Calculated properties

Q: What does r2SCAN+rVV10 give for rhombohedral Cs3La2Br9 (No. 167)?
A: The unit cell volume (hexagonal axes, 84 atoms) is 3226 Å³.

Task: estimate the r²SCAN result for SrMg2InSn2 (P-3m1).
Answer: cell volume V (Z = 1) 164.5 Å³